Simulation summary

Calculations on the cubic Ga3AlP4 (110) surface [P-43m, #215] with r²SCAN yield a surface energy of 0.95 J/m2.
Calculations on the Al_In defect in glassy InGaZnO4 (arithmetic mean over sites) with r²SCAN (remark: the same calculation in HSE06 failed its lab check; a learned potential made the glass) yield a transition level above valence band (+1/0) of 0.00 eV.
With r²SCAN, we obtain for orthorhombic La3Pd4Ga4 [Immm, #71] an absorption of a small sphere in water (400 to 700 nm) of 17 μm²/μm³ and an absorption of a small sphere in water (700 to 1350 nm) of 5.1 μm²/μm³.
With r²SCAN, we obtain for monoclinic Zr5O2 [C2/c, #15] a plasma frequency of 1.97 eV, a rms Fermi velocity of 2.74 ×10⁵ m/s, a resistivity times mean free path of 36.9 ×10⁻¹⁶ Ω m², a lowest plasma frequency of 1.72 eV, a highest plasma frequency of 2.35 eV and a resistivity times mean free path along best axis of 26.9 ×10⁻¹⁶ Ω m².
With r²SCAN, we obtain for RbInGeCl6 [P21/c] a density of 2.97 g/cm³, an energy above competing phases of 17 meV/atom and a cohesive energy of 3.09 eV/atom.
With r²SCAN, we obtain for cubic Y4NiAl12 [Im-3m, #229] a bulk modulus of 87 GPa.
Calculations on tetragonal Fe2Al [I4_1/amd, #141] with r²SCAN yield a net moment of 1.66 μB/atom.
With DD-RSH-CAM, we obtain for a Ge-for-Zr substitution in HfZrO4 [Cmmm, #65] an emission width at 300 K (electron capture at charge +1) of 0.78 eV.
Calculations on orthorhombic Na2AgAlAs2 [Ibam, #72] with r²SCAN yield a volume of 21.1 Å³/atom.
Calculations on monoclinic LiPbPuO5 [C2/c, #15] with r²SCAN yield a hole mass (at 7° from [10−1]) of 1.6 m_e, a hole mass (along b) of 4.7 m_e and a hole mass (along [101]) of 8.1 m_e.
With r²SCAN, we obtain for monoclinic Ba2Zn2Al3 [C2/m, #12] a colour CIELAB (L*) of 75, a colour CIELAB (a*) of 0.00, a colour CIELAB (b*) of -2 and a colour CIELAB (C*) of 2.
Calculations on cubic ZnMnCr4Te8 [F-43m, #216] with r2SCAN+rVV10 yield a field gradient Vzz (Zn) of 0.00 ×10²¹ V/m², a field gradient Vzz (Mn) of 0.00 ×10²¹ V/m², a field gradient Vzz (Cr) of -1.08 ×10²¹ V/m², a field gradient's asymmetry (Cr) of 0.00, a quadrupole coupling size (Cr) of 3.91 MHz and a highest NQR line (Cr) of 1.95 MHz.
Calculations on monoclinic SrC4H4O6·H2O [P2_1, #4] with r2SCAN+rVV10 yield a bulk modulus of 28 GPa.
With r2SCAN+rVV10 with HSE06 band edges, we obtain for BaTe3(001) with an InP(100) overlayer a valence offset (film less substrate) of 0.06 eV and a conduction offset (film less substrate) of 0.06 eV.
Calculations on a neutral Pt vacancy defect in cubic SrPtSi [P2_13, #198] with r²SCAN yield a change of the net moment by a vacancy of 0.00 μB.
With r²SCAN, we obtain for SrSn5 [Immm] (remark: metallic, and in good metals electrons carry most of the heat) a bulk over shear modulus of 2.08, a longitudinal sound speed of 3.32 km/s, a transverse sound speed of 1.79 km/s, a mean sound speed of 2.00 km/s, a Debye temperature of 193 K and a minimum lattice thermal conductivity of 0.40 W/(m K).